When Cd2Co2AuRhTa2 (#115) is calculated with PBEsol, the cell volume V (16 atoms) is 243.4 Å³ and the volume per atom is 15.21 Å³.
When Li4SiGeS6 (#8) is calculated with PBEsol+D3(BJ), the cell volume V (24 atoms) is 452.1 Å³ and the volume per atom is 18.84 Å³.
When orthorhombic palladium disulfide (#61) is calculated with r²SCAN+rVV10, the cell volume V is 228.8 Å³ and the number of formula units Z is 4.
When PdK2O3 (#12) is calculated with r2SCAN, the cell volume V is 337.1 Å³ and the number of formula units Z is 4.
We ran PET-OMat-S (machine-learned potential) on Al7P2As3Sb2 (#8) and found that its cell volume V (Z = 2) is 684.2 Å³.
We ran PET-OMat-S (machine-learned potential) on KGdIr2Se6 (P4/mmm) and found that its cell volume V (10 atoms) is 238.3 Å³.
We ran PBE on magnesium germanium phosphide (MgGeP2) (#156) and found that its cell volume V (Z = 1) is 92.43 Å³.
We ran mBEEF on indium vanadate (InVO4) (#63) and found that its cell volume V is 329.9 Å³ and its number of formula units Z is 4.